Calculated properties

Q: What does r2SCAN+D4 give for TeO$_{2}$ (Pbcn)?
A: The unit cell volume (12 atoms) is 204.0 Å³ and the volume per atom is 17.00 Å³.

Task: estimate the DFT-r2SCAN result for Hf$_{2}$Ti$_{2}$CN$_{3}$ (R-3m).
Answer: unit cell volume (hexagonal axes, 24 atoms) 259.0 Å³

Task: estimate the DFT-r2SCAN result for ZrSi2 (P6422).
Answer: cell volume (Z = 3) 149.6 Å³

Q: What does r2SCAN+rVV10 give for ordered Mg$_{0.25}$Cd$_{0.5}$Zn$_{0.25}$Te (I-4)?
A: The unit cell volume (16 atoms) is 524.0 Å³.

Task: estimate the DFT-PBEsol result for half-Heusler HfNiSi.
Answer: unit-cell volume 187.2 Å³ and number of atoms in the cell 12

Q: What does DFT-r2SCAN give for InGa$_{2}$AlAs$_{4}$ (P-4m2)?
A: The volume of the conventional unit cell is 193.2 Å³, the number of formula units Z is 1 and the volume per atom is 24.14 Å³.

Task: estimate the AM05 result for Ni$_{2}$HfGe$_{2}$ (I4/mmm).
Answer: unit cell volume 142.8 Å³, number of formula units Z 2 and volume per atom 14.28 Å³

Q: What does r2SCAN+D4 give for OH2Cl (Cm)?
A: The volume of the conventional unit cell (Z = 4) is 274.9 Å³.

Q: What does PET-OMAD-S (machine-learned potential) give for ScPt$_{2}$Sn (I4/mmm)?
A: The unit cell volume is 139.1 Å³ and the number of formula units Z is 2.

Task: estimate the DFT-PBEsol result for In$_{3}$Al$_{2}$Ga$_{2}$P$_{2}$As$_{5}$ (Cm).
Answer: unit cell volume (28 atoms) 677.0 Å³

Task: estimate the DFT-r2SCAN result for YTa$_{3}$N$_{6}$ (P2$_{1}$/m).
Answer: cell volume 227.0 Å³ and number of atoms in the cell 20

Q: What does SevenNet-0 (machine-learned potential) give for SrS$_{2}$ (I4/mcm)?
A: The unit-cell volume is 292.7 Å³ and the number of formula units Z is 4.

Task: estimate the PET-OMat-S (machine-learned potential) result for Au.
Answer: cell volume V (4 atoms) 71.76 Å³

Q: What does PET-OMat-S (machine-learned potential) give for YCo$_{4}$Sn$_{6}$ (I-42m)?
A: The conventional cell volume is 423.0 Å³, the number of formula units Z is 2 and the volume per atom is 19.23 Å³.

Task: estimate the DFT-r2SCAN result for VRh$_{2}$Pd (P4/mmm).
Answer: volume of the conventional unit cell 55.04 Å³ and number of atoms in the cell 4

Q: What does DFT-r2SCAN give for wurtzite CdO?
A: The unit-cell volume is 65.00 Å³, the number of atoms in the cell is 4 and the volume per atom is 16.25 Å³.